DFT results

| Crystal | Theory | Equivalent oxide thickness t_eq [nm] |
|---|---|---|
| three-coordinate N next to Nb in the HfO2 layer of a HfO2 (2 nm)/SiO2 (1.3 nm) gate stack | GGA-PBEsol | 1.75 |